First-principles data

optB88-vdW run on CdI2-type SiS2 in P-3m1, +2.25% uniaxial strain along [11-20], other dimensions held finished: strain energy per atom = 5.382 meV per atom, applied uniaxial stress (σ > 0 for tension) = 3.924 GPa
r2SCAN run on hexagonal lithium peroxide in P63/mmc, hexagonal, +4.5% shear deformation between [0001] and [11-20] finished: strain energy per atom = 2.090 meV per atom, shear stress σ_s = 1.869 GPa
LDA run on Cd2HgZnTe4 in P3m1, trigonal, +2.25% shear deformation between [0001] and [11-20] finished: strain energy per atom = 0.690 meV per atom, shear stress σ_s = 0.306 GPa
r2SCAN run on Na2InGaH4 in Amm2, orthorhombic, uniaxial strain ∥ [001]: +1.6% finished: strain energy per atom = 0.492 meV per atom, applied uniaxial stress (σ > 0 for tension) = 0.609 GPa
LDA run on cristobalite-type BAsO4 in I-4, -1.2% biaxial strain in the (110) plane finished: strain energy per atom = 1.208 meV per atom, average in-plane stress (tensile positive) = -1.525 GPa
r2SCAN run on Ge3Sn3Si2 in Cm, +0.5% biaxial strain in the (001) plane finished: strain energy per atom = 0.382 meV per atom, average in-plane stress (tensile positive) = 0.558 GPa
PET-OMat-S (machine-learned potential) run on Mg3VO4 in P2/c, -2.4% biaxial strain in the (100) plane finished: strain energy per atom = 12.75 meV per atom, average in-plane stress (tensile positive) = -8.800 GPa
SevenNet-0 (machine-learned potential) run on LaAg2GeSi in I4mm, tetragonal, +2.4% equibiaxial strain in (001), other strain components zero finished: strain energy per atom = 11.87 meV per atom, average in-plane stress (tensile positive) = 3.645 GPa
SevenNet-0 (machine-learned potential) run on Mo4Ir2PtAg in Pmm2, orthorhombic, +0.75% (001) biaxial strain finished: strain energy per atom = 1.664 meV per atom, average in-plane stress (tensile positive) = 2.313 GPa
PET-OMat-S (machine-learned potential) run on NiPdZn2As2 in P-4m2, tetragonal, uniaxial strain ∥ [100]: +0.75% finished: strain energy per atom = 0.205 meV per atom, applied uniaxial stress (σ > 0 for tension) = 0.541 GPa
LAK run on Tl3AsS3 in R3m, -0.8% biaxial strain in the (0001) plane finished: strain energy per atom = 0.368 meV per atom, average in-plane stress (tensile positive) = -0.192 GPa
PBEsol run on ordered Rb2S0.5Se0.5 in P4/mmm, tetragonal, +1% (001) biaxial strain finished: strain energy per atom = 0.715 meV per atom, average in-plane stress (tensile positive) = 0.314 GPa
r²SCAN+D3(BJ) run on Al4P2AsSb in R3m, +3% biaxial strain in the (0001) plane, other dimensions held finished: strain energy per atom = 22.88 meV per atom, average in-plane stress (tensile positive) = 5.022 GPa
PET-MAD-S 1.6 (machine-learned potential) run on Ba3Ag2Sb4 in C2/m, +3% shear strain between [001] and [010] finished: strain energy per atom = 1.372 meV per atom, shear stress σ_s = 0.438 GPa
MACE-MPA-0 (machine-learned potential) run on MnCu2Zn in P4/mmm, tetragonal, -1.5% (001) biaxial strain (remark: doubtful: it relaxed to a cell whose proportions differ from the given one's by over 8%) finished: strain energy per atom = 0.443 meV per atom, average in-plane stress (tensile positive) = -0.377 GPa
PET-OMat-S (machine-learned potential) run on Nb4Rh4Sn3Sb in P-43m, cubic, -0.5% (111) biaxial strain finished: strain energy per atom = 0.718 meV per atom, average in-plane stress (tensile positive) = -1.233 GPa
PBEsol run on RbCl2 in I4/mmm, tetragonal, +3% equibiaxial strain in (110), other strain components zero finished: strain energy per atom = 4.454 meV per atom, average in-plane stress (tensile positive) = 0.646 GPa
r2SCAN run on Al5C3N in P63mc, hexagonal, -2% (0001) biaxial strain finished: strain energy per atom = 13.48 meV per atom, average in-plane stress (tensile positive) = -9.958 GPa
r2SCAN run on Pb3Mg3SSe5 in P3m1, trigonal, +4.5% shear deformation between [0001] and [1-100] finished: strain energy per atom = 6.428 meV per atom, shear stress σ_s = 1.889 GPa
MACE-MPA-0 (machine-learned potential) run on Heusler Co2MnGa, uniaxial [110] strain of +1.6%, laterally clamped finished: strain energy per atom = 3.031 meV per atom, applied uniaxial stress (σ > 0 for tension) = 5.037 GPa
PBEsol run on GaB3Sb2As2 in Cm, -2% uniaxial strain along [010] finished: strain energy per atom = 3.587 meV per atom, applied uniaxial stress (σ > 0 for tension) = -2.931 GPa
PBEsol run on B-tantala, -1.5% equibiaxial strain in (001), other strain components zero finished: strain energy per atom = 6.000 meV per atom, average in-plane stress (tensile positive) = -5.499 GPa
r2SCAN run on Li2PbSnS2Se2 in P2, monoclinic, -0.75% (001) biaxial strain finished: strain energy per atom = 0.316 meV per atom, average in-plane stress (tensile positive) = -0.234 GPa
LDA run on zinc-blende BeSe in F-43m, -1.5% biaxial strain in the (001) plane finished: strain energy per atom = 3.725 meV per atom, average in-plane stress (tensile positive) = -2.348 GPa